DFT-r2SCAN gives MgRh6In5 [Cmmm] an E_hull of 0.0 meV/atom, a cohesive energy per atom of 4.43 eV/atom, a Fermi-level density of states of 0.20 per eV per atom, a Sommerfeld constant without mass enhancement of 5.8 mJ/(mol K²) and a density of 10.41 g/cm^3.
DFT-r2SCAN predicts that Zr₂Ni₉Ga [P4/mmm, No. 123] has an E_hull of 15 meV/atom, a cohesive energy per atom of 5.05 eV/atom, a Fermi-level density of states of 0.40 per eV per atom, a Sommerfeld constant without mass enhancement of 11.3 mJ/(mol K²) and a density of 8.84 g/cm^3.
DFT-r2SCAN gives LaScZn₄ [P6/mmm, No. 191] an E_hull of 0.0 meV/atom, a cohesive energy per atom of 2.72 eV/atom, a Fermi-level density of states of 0.61 per eV per atom, a Sommerfeld constant without mass enhancement of 8.64 mJ/(mol K²) and a density of 6.12 g/cm^3.
DFT-r2SCAN gives Ba₈Pt₂Au₃ [C2/m, No. 12] an E_hull of 19 meV/atom, a cohesive energy per atom of 3.61 eV/atom, a Fermi-level density of states of 0.72 per eV per atom, a Sommerfeld constant without mass enhancement of 22.0 mJ/(mol K²), a density of 6.05 g/cm^3 and a ΔEf with SOC of -0.663 eV/atom.
DFT-r2SCAN gives CoRu₄Ga₅ [P4/mmm, No. 123] an E_hull of 35 meV/atom, a cohesive energy per atom of 4.70 eV/atom, a Fermi-level density of states of 0.78 per eV per atom, a Sommerfeld constant without mass enhancement of 18.5 mJ/(mol K²) and a density of 10.24 g/cm^3.
DFT-r2SCAN predicts that V₃Fe₅ [Im3̄m, No. 229] has an E_hull of 61 meV/atom, a cohesive energy per atom of 4.73 eV/atom, a Fermi-level density of states of 0.67 per eV per atom, a Sommerfeld constant without mass enhancement of 12.64 mJ/(mol K²) and a density of 7.36 g/cm^3.
DFT-r2SCAN predicts that Ni2IrZn6 [P-3m1] has an E_hull of 93 meV/atom, a cohesive energy per atom of 2.97 eV/atom, a Fermi-level density of states of 0.45 per eV per atom, a Sommerfeld constant without mass enhancement of 9.45 mJ/(mol K²), a density of 10.09 g/cm^3 and a ΔEf with SOC of -0.155 eV/atom.
DFT-r2SCAN predicts that Na₄Pd₃RhO₈ [C2/m, No. 12] has an E_hull of 42 meV/atom, a cohesive energy per atom of 3.92 eV/atom, a Fermi-level density of states of 0.13 per eV per atom, a Sommerfeld constant without mass enhancement of 4.8 mJ/(mol K²) and a density of 5.64 g/cm^3.
DFT-r2SCAN gives BiHfIrO₆ [P3̄1c, No. 163] an E_hull of 107 meV/atom, a cohesive energy per atom of 5.50 eV/atom, a Fermi-level density of states of 0.27 per eV per atom, a Sommerfeld constant without mass enhancement of 5.76 mJ/(mol K²), a density of 9.27 g/cm^3 and a ΔEf with SOC of -1.815 eV/atom.
DFT-r2SCAN gives Ce₂Co₅B₂ [P6₃/mmc, No. 194] an E_hull of 0.0 meV/atom, a cohesive energy per atom of 5.19 eV/atom, a Fermi-level density of states of 0.49 per eV per atom, a Sommerfeld constant without mass enhancement of 10.35 mJ/(mol K²) and a density of 9.06 g/cm^3.
DFT-r2SCAN gives LiMg3Ag [Cmcm] an E_hull of 0.0 meV/atom, a cohesive energy per atom of 2.07 eV/atom, a Fermi-level density of states of 0.30 per eV per atom, a Sommerfeld constant without mass enhancement of 3.55 mJ/(mol K²) and a density of 3.26 g/cm^3.
DFT-r2SCAN gives Zr₈Te₂S [C2/m, No. 12] an E_hull of 40 meV/atom, a cohesive energy per atom of 5.54 eV/atom, a Fermi-level density of states of 0.62 per eV per atom, a Sommerfeld constant without mass enhancement of 16.2 mJ/(mol K²), a density of 6.91 g/cm^3 and a ΔEf with SOC of -0.717 eV/atom.
DFT-r2SCAN gives La₂Pd₆Cu [C2/m, No. 12] an E_hull of 57 meV/atom, a cohesive energy per atom of 4.73 eV/atom, a Fermi-level density of states of 0.28 per eV per atom, a Sommerfeld constant without mass enhancement of 6.03 mJ/(mol K²) and a density of 9.65 g/cm^3.
DFT-r2SCAN gives CaNi₂Ga₃ [P6/mmm, No. 191] an E_hull of 60 meV/atom, a cohesive energy per atom of 3.77 eV/atom, a Fermi-level density of states of 0.59 per eV per atom, a Sommerfeld constant without mass enhancement of 8.34 mJ/(mol K²) and a density of 6.43 g/cm^3.
DFT-r2SCAN predicts that VCrIr₆ [P6̄m2, No. 187] has an E_hull of 25 meV/atom, a cohesive energy per atom of 6.74 eV/atom, a Fermi-level density of states of 0.57 per eV per atom, a Sommerfeld constant without mass enhancement of 10.80 mJ/(mol K²), a density of 18.99 g/cm^3 and a ΔEf with SOC of -0.375 eV/atom.
DFT-r2SCAN gives CaPd₆Bi₄ [P6̄m2, No. 187] an E_hull of 84 meV/atom, a cohesive energy per atom of 3.59 eV/atom, a Fermi-level density of states of 0.43 per eV per atom, a Sommerfeld constant without mass enhancement of 11.2 mJ/(mol K²), a density of 10.71 g/cm^3 and a ΔEf with SOC of -0.285 eV/atom.